Computed values

KOsCl6 (space group R-3); r²SCAN+rVV10; mean Bader atomic volume of potassium 21.8 Å^3; mean Bader atomic volume of osmium 12.8 Å^3; mean Bader atomic volume of chlorine 27.5 Å^3
BaPd2Al9 (space group No. 191); r2SCAN; mean Bader atomic volume of barium 28.0 Å^3; mean Bader atomic volume of palladium 36.1 Å^3; mean Bader atomic volume of aluminum 14.8 Å^3